TaMo5 [P2/m, No. 10], uniaxial [100] strain of +1% by CHGNet 0.3.0 (machine-learned potential) → frequency of the lowest Γ-point optical mode (negative values denote imaginary frequencies) 61.84 cm⁻¹
Na2LiTaS4 [P-42m] by PET-OMat-S+D3(BJ) (machine-learned potential) → frequency of the lowest Γ-point optical mode (negative values denote imaginary frequencies) 21.44 cm⁻¹